DFT results

CoMoTa in Ima2, orthorhombic was studied in DFT (r2SCAN), where its cell volume V (12 atoms) equals 174.8 Å³ and its volume per atom equals 14.57 Å³. GeInSbS4 in R3m was studied in rev-vdW-DF2, where its cell volume V (hexagonal axes) equals 474.4 Å³, its number of atoms in the cell equals 21 and its volume per atom equals 22.59 Å³. BaB6 (barium hexaboride) in Pm-3m, cubic was studied in DFT (r2SCAN), where its cell volume V equals 77.70 Å³ and its number of formula units Z equals 1. CGePb2 in P3m1, trigonal was studied in PET-OMat-S (machine-learned potential), where its cell volume V (Z = 1) equals 104.5 Å³. AsIn2P in R3m, rhombohedral was studied in PET-OMAD-S (machine-learned potential), where its cell volume V (hexagonal axes) equals 643.0 Å³ and its number of formula units Z equals 6. Al5Ba2In3 in P-4m2, tetragonal was studied in DFT (r2SCAN), where its cell volume V equals 259.6 Å³ and its number of formula units Z equals 1. NaTl3Np3S8 in R-3m was studied in r2SCAN+rVV10, where its cell volume V (hexagonal axes) equals 1227 Å³, its number of formula units Z equals 3 and its volume per atom equals 27.26 Å³. Within hybrid DFT (HSE06), In2P2Ra in P6_3/mmc, hexagonal is found to have a cell volume V (Z = 2) of 288.8 Å³.